Simulation summary

TiRuRhIr [No. 47]
functional: r²SCAN
unscreened Drude plasma frequency ħω_p: 6.72 eV
lowest principal unscreened plasma frequency: 6.34 eV
lowest plasmon energy: 12.01 eV
opaque-surface solar absorptance α_sol: 32 %
visible transmittance T_vis at a film thickness of 10 nm: 9 %
width of the energy range where the principal components of Re ε differ in sign: 0.00 eV

LiGaN [No. 164]
functional: HSE06
calculated lowest direct bandgap: 2.83 eV
calculated SOC-corrected band gap: 2.24 eV

substitutional B on the Si site at the Er3Si5(11-21)/Si(001) interface, 1.69×10¹⁴ per cm²
functional: HSE06
remark: another sort of site lies lower; a lone dopant may differ; an idealized interface; the same calculation in r2SCAN failed its lab check
n-type Schottky barrier Φ_Bn: 0.75 eV
p-type Schottky barrier height: 0.40 eV

HgP2 [No. 194], at 4 GPa
functional: rVV10
lowest zone-center optical phonon frequency (negative if imaginary): 21.14 cm^-1